At the r²SCAN level, Pd4AgAl (No. 123) shows an interband ε_2 at 3 eV of 11 and an interband ε_2 at 5 eV of 5.6.
At the r²SCAN level, Mg8Rh (No. 139) shows an interband ε_2 at 0.5 eV of 75, an interband ε_2 at 0.75 eV of 57, an interband ε_2 at 1 eV of 40, an interband ε_2 at 1.25 eV of 34, an interband ε_2 at 1.5 eV of 37 and an interband ε_2 at 2 eV of 25.
According to r2SCAN+rVV10, LaCu2Sb2O4Te2 (No. 139) has an interband ε_2 at 0.5 eV of 8.8, an interband ε_2 at 0.75 eV of 6.9, an interband ε_2 at 1 eV of 18, an interband ε_2 at 1.25 eV of 8.4, an interband ε_2 at 1.5 eV of 5.0 and an interband ε_2 at 2 eV of 5.2.
At the r2SCAN+rVV10 level, PdPtSe4 (No. 10) shows an interband ε_2 at 0.5 eV of 22, an interband ε_2 at 0.75 eV of 30, an interband ε_2 at 1 eV of 43, an interband ε_2 at 1.25 eV of 40, an interband ε_2 at 1.5 eV of 27 and an interband ε_2 at 2 eV of 26.
According to r2SCAN+rVV10, Ba2PtGaN (No. 11) has an interband ε_2 at 3 eV of 13 and an interband ε_2 at 5 eV of 5.7.
According to r²SCAN, Y2AuZn3Ga4 (P-4m2) has an interband ε_2 at 3 eV of 17 and an interband ε_2 at 5 eV of 7.6.
At the r²SCAN level, Sr5LaAg6 (No. 71) shows an interband ε_2 at 0.5 eV of 59, an interband ε_2 at 0.75 eV of 17, an interband ε_2 at 1 eV of 8.9, an interband ε_2 at 1.25 eV of 5.4, an interband ε_2 at 1.5 eV of 4.2 and an interband ε_2 at 2 eV of 7.2.
According to r²SCAN, Nd3NiGa10 (No. 47) has an interband ε_2 at 3 eV of 22 and an interband ε_2 at 5 eV of 9.3.
At the r²SCAN level, CaMgAu4Zn2 (R-3m) shows an interband ε_2 at 0.5 eV of 95, an interband ε_2 at 0.75 eV of 45, an interband ε_2 at 1 eV of 38, an interband ε_2 at 1.25 eV of 29, an interband ε_2 at 1.5 eV of 18 and an interband ε_2 at 2 eV of 9.1.
According to r²SCAN, Y5Ga3 (No. 130) has an interband ε_2 at 0.5 eV of 45, an interband ε_2 at 0.75 eV of 41, an interband ε_2 at 1 eV of 38, an interband ε_2 at 1.25 eV of 35, an interband ε_2 at 1.5 eV of 27 and an interband ε_2 at 2 eV of 11.
At the r²SCAN level, LaAgGa3 (No. 119) shows an interband ε_2 at 3 eV of 16 and an interband ε_2 at 5 eV of 7.1.
According to r²SCAN, Sc4SeS4 (No. 12) has an interband ε_2 at 0.5 eV of 11, an interband ε_2 at 0.75 eV of 6.7, an interband ε_2 at 1 eV of 4.8, an interband ε_2 at 1.25 eV of 3.6, an interband ε_2 at 1.5 eV of 2.4 and an interband ε_2 at 2 eV of 1.5.
At the r²SCAN level, Y2Pt5Zn5 (No. 47) shows an interband ε_2 at 0.5 eV of 95, an interband ε_2 at 0.75 eV of 53, an interband ε_2 at 1 eV of 30, an interband ε_2 at 1.25 eV of 22, an interband ε_2 at 1.5 eV of 16 and an interband ε_2 at 2 eV of 11.
At the r²SCAN level, La3PdPt2Sn3 (No. 189) shows an interband ε_2 at 0.5 eV of 34, an interband ε_2 at 0.75 eV of 33, an interband ε_2 at 1 eV of 31, an interband ε_2 at 1.25 eV of 26, an interband ε_2 at 1.5 eV of 32 and an interband ε_2 at 2 eV of 19.
At the r²SCAN level, Hf4Ir2Cu3 (No. 164) shows an interband ε_2 at 3 eV of 10 and an interband ε_2 at 5 eV of 12.
According to r²SCAN, FeRh4CuAl2 (No. 123) has an interband ε_2 at 0.5 eV of 21, an interband ε_2 at 0.75 eV of 19, an interband ε_2 at 1 eV of 23, an interband ε_2 at 1.25 eV of 27, an interband ε_2 at 1.5 eV of 30 and an interband ε_2 at 2 eV of 26.
According to r²SCAN, Sr3In2Ga4 (No. 12) has an interband ε_2 at 3 eV of 14 and an interband ε_2 at 5 eV of 5.5.
At the r²SCAN level, TiMoP2 (Imm2) shows an interband ε_2 at 0.5 eV of 45, an interband ε_2 at 0.75 eV of 30, an interband ε_2 at 1 eV of 26, an interband ε_2 at 1.25 eV of 19, an interband ε_2 at 1.5 eV of 19 and an interband ε_2 at 2 eV of 27.
According to r²SCAN, La4Pt (No. 87) has an interband ε_2 at 3 eV of 8.2 and an interband ε_2 at 5 eV of 6.2.
According to r²SCAN, Ti2Zn2GaAl (No. 187) has an interband ε_2 at 0.5 eV of 40, an interband ε_2 at 0.75 eV of 34, an interband ε_2 at 1 eV of 30, an interband ε_2 at 1.25 eV of 24, an interband ε_2 at 1.5 eV of 20 and an interband ε_2 at 2 eV of 15.
At the r²SCAN level, Hf3Zr3GeSb2 (No. 189) shows an interband ε_2 at 3 eV of 8.5 and an interband ε_2 at 5 eV of 7.4.
According to r²SCAN, CaLa2Rh (R-3m) has an interband ε_2 at 3 eV of 9.6 and an interband ε_2 at 5 eV of 5.2.
According to r²SCAN, Mg4Pd5Au4 (No. 87) has an interband ε_2 at 3 eV of 9.0 and an interband ε_2 at 5 eV of 4.8.
According to r²SCAN, W3CoB4 (Pmm2) has an interband ε_2 at 3 eV of 16 and an interband ε_2 at 5 eV of 13.